First-principles data

Crystal, Symmetry, Theory, Result
AgAs2Ga3Te2, "P-4m2, #115", MS2, unit cell volume (8 atoms) 210.0 Å³
AlSr2Zn2, "Immm, #71", HSE06 hybrid DFT, unit cell volume 272.5 Å³; number of atoms in the cell 10
Ca3N, "P-3m1, #164", DFT (PBEsol), unit cell volume (4 atoms) 107.6 Å³
La3Pt2Cu4, C2/m, WC, cell volume V (18 atoms) 371.0 Å³
C2MoTa, "P4/mmm, #123", r2SCAN meta-GGA, conventional cell volume 43.14 Å³; number of atoms in the cell 4
InPt2Ta2, "I4/mmm, #139", PET-OMAD-S (machine-learned potential), cell volume 175.2 Å³; number of atoms in the cell 10; volume per atom 17.52 Å³
GaHf2NbO8, I-4, r2SCAN meta-GGA, volume of the conventional unit cell 257.1 Å³; number of atoms in the cell 24
CSnZr2 MAX phase, -, SevenNet-0 (machine-learned potential), unit-cell volume 146.2 Å³; number of formula units Z 2
cinnabar-type mercury selenide, "P3_221, #154", DFT-LDA, unit cell volume 145.8 Å³; number of formula units Z 3; volume per atom 24.30 Å³
NiPt3Si4, "P2_1/m, #11", DFT-LDA, cell volume 222.4 Å³; number of atoms in the cell 16; volume per atom 13.90 Å³
AgTeTl, "F-43m, #216", r2SCAN meta-GGA, volume of the unit cell (12 atoms) 350.5 Å³; volume per atom 29.21 Å³
Cs3C8, R-3m, r²SCAN+rVV10, cell volume (hexagonal axes) 985.7 Å³; number of atoms in the cell 33
Hf2LiN3, "P-3m1, #164", r2SCAN meta-GGA, cell volume 69.30 Å³; number of formula units Z 1
CdHgS2, "R3m, #160", MACE-MPA-0+D3(BJ) (machine-learned potential), conventional cell volume (hexagonal axes) 308.6 Å³; number of formula units Z 3; volume per atom 25.71 Å³
GeSnO4, P21/c, MACE-MPA-0 (machine-learned potential), unit cell volume (12 atoms) 133.1 Å³
H2IRbS, "Pmma, #51", DFT (PBEsol), unit cell volume 311.7 Å³; number of atoms in the cell 10
Ag2AsAu, "Cmcm, #63", DFT (PBE), unit cell volume 336.0 Å³; number of formula units Z 4
Al8CaCdO14, "C2, #5", PET-OMat-S (machine-learned potential), unit-cell volume 608.5 Å³; number of formula units Z 2
AsSSc, "P4/nmm, #129", r2SCAN meta-GGA, unit cell volume 109.2 Å³; number of formula units Z 2
AlAuNb, "P6_3/mmc, #194", DFT (PBEsol), conventional cell volume 98.37 Å³; number of atoms in the cell 6
LaLuO9Y4, "Cm, #8", DFT (PBEsol), cell volume (30 atoms) 413.3 Å³
CaN6Zr5, "C2/m, #12", DFT (PBEsol), volume of the unit cell 288.9 Å³; number of atoms in the cell 24
WTiS2Se2, P-6m2, optB88-vdW, unit cell volume (Z = 1) 121.9 Å³; volume per atom 20.32 Å³
Pd2GaSn3, R-3m, r2SCAN meta-GGA, "cell volume (hexagonal axes, 36 atoms) 765.7 Å³"